tetragonal Sc2MgIn9 in P4/mmm, #123 by r2SCAN -> interband ε2 (3 eV) 15, interband ε2 (5 eV) 3.5
tetragonal Ba2NiGa7 in P-4m2, #115 by r2SCAN -> interband ε2 (0.5 eV) 60, interband ε2 (0.75 eV) 48, interband ε2 (1 eV) 24, interband ε2 (1.25 eV) 21, interband ε2 (1.5 eV) 27, interband ε2 (2 eV) 21
tetragonal CaLa2As2 in P4/mbm, #127 by r2SCAN+rVV10 -> interband ε2 (3 eV) 12, interband ε2 (5 eV) 8.7
tetragonal ZrIr4Sn6 in I-42m, #121 by r2SCAN -> interband ε2 (3 eV) 19, interband ε2 (5 eV) 13
monoclinic Sr2Cu2Zn3 in C2/m, #12 by r2SCAN -> interband ε2 (3 eV) 7.4, interband ε2 (5 eV) 3.8
tetragonal TaPd6Cu in P4/mmm, #123 by r2SCAN -> interband ε2 (3 eV) 18, interband ε2 (5 eV) 6.0
cubic RhBi3 in Im-3, #204 by r2SCAN+rVV10 -> interband ε2 (0.5 eV) 11, interband ε2 (0.75 eV) 25, interband ε2 (1 eV) 44, interband ε2 (1.25 eV) 45, interband ε2 (1.5 eV) 48, interband ε2 (2 eV) 32
SrPdRuO6 in P312 by r2SCAN -> interband ε2 (3 eV) 5.2, interband ε2 (5 eV) 3.0